Calculated properties

Q: What does r2SCAN+U+rVV10 give for VO (vanadium monoxide) (space group Cmc2_1)?
A: The volumetric mass density is 5.58 g/cm^3 and the energy relative to competing phases is 43 meV atom⁻¹.
Measurements on VO (Fm-3m) find a density of 5.758 g/cm³.

Task: estimate the r2SCAN+rVV10 result for U5Sb4 (space group P63/mcm).
Answer: V/N 27.4 A^3/atom